First-principles data

Q: What does r²SCAN+rVV10 give for LiCuBeSiO<sub>4</sub> (I-4)?
A: The volume of the conventional unit cell (16 atoms) is 146.2 Å³.

Q: What does r²SCAN give for BaSrPb (F-43m)?
A: The volume of the conventional unit cell is 569.4 Å³ and the number of formula units Z is 4.

Task: estimate the r²SCAN result for YbBeSi (P6<sub>3</sub>/mmc).
Answer: volume of the conventional unit cell 105.4 Å³ and number of atoms in the cell 6

Q: What does r²SCAN give for Ge2Si5C (P3m1)?
A: The volume of the conventional unit cell is 145.2 Å³ and the number of atoms in the cell is 8.

Task: estimate the LDA result for SrGa<sub>2</sub>Ge<sub>2</sub> (P-3m1).
Answer: volume of the conventional unit cell (Z = 1) 110.5 Å³

Q: What does r²SCAN give for Ca<sub>3</sub>ScPd<sub>4</sub> (Pmmm)?
A: The volume of the conventional unit cell is 331.2 Å³ and the number of formula units Z is 2.

Q: What does vdW-DF2 give for CsLuSe<sub>2</sub> (P-3m1)?
A: The volume of the conventional unit cell is 136.3 Å³ and the number of formula units Z is 1.

Task: estimate the r²SCAN result for NaZn<sub>2</sub>AlSe<sub>4</sub> (I-42m).
Answer: volume of the conventional unit cell 391.7 Å³ and number of formula units Z 2

Task: estimate the r²SCAN+rVV10 result for HgZnTe<sub>2</sub> (Pmn2<sub>1</sub>).
Answer: volume of the conventional unit cell (8 atoms) 249.4 Å³ and volume per atom 31.18 Å³

Q: What does HSEsol give for Mo5WPt2 (C2/m)?
A: The volume of the conventional unit cell is 241.4 Å³ and the number of formula units Z is 2.

Task: estimate the PET-OMat-S (machine-learned potential) result for TaCuAl<sub>10</sub> (R-3).
Answer: volume of the conventional unit cell (hexagonal axes) 580.2 Å³ and number of formula units Z 3

Q: What does r²SCAN+rVV10 give for Tl3UGe2Te6 (C2/m)?
A: The volume of the conventional unit cell is 777.1 Å³ and the number of formula units Z is 2.